{"formula": "NiAs-type NbS", "xc": "linear response in PBEsol", "electron-phonon coupling parameter λel-ph": 1.09}